Task: estimate the r²SCAN+rVV10 shifted to the HSE06 gap result for HgGa2Se2S2 (C2, monoclinic).
Answer: calculated E_onset − Eg 0.11 eV, photon energy hν at the 10 per micron onset of direct absorption 3.24 eV, α_direct at λ = 589 nm 0.00 per μm and photovoltaic efficiency limit of a 0.5 μm film from direct optical transitions 16.2 %

Q: What does r²SCAN+rVV10 give for RbHgScCl6 (P-31c, trigonal)?
A: The energy above the hull (EAH) is 43 meV atom⁻¹, the cohesive energy per atom is 3.42 eV atom⁻¹, the calculated density is 3.29 g cm⁻³ and the ΔEf with SOC is -1.900 eV atom⁻¹.

Q: What does DFT-HSE06 give for Ga2ZrF6 (C2/m, monoclinic)?
A: The calculated minimum vertical gap between the valence and conduction bands is 3.09 eV and the calculated band gap with SOC is 2.72 eV.

Task: estimate the r²SCAN+rVV10 result for the 121Sb Mössbauer spectrum of Ba2YSb2 (Ibam).
Answer: Sb isomer shift relative to InSb 1.26 mm/s, antimony nuclear quadrupole coupling e²Qq -3.00 mm/s, Vzz(Sb) 6.85 ×10²¹ V/m² and (Vxx − Vyy)/Vzz at the Sb site 0.35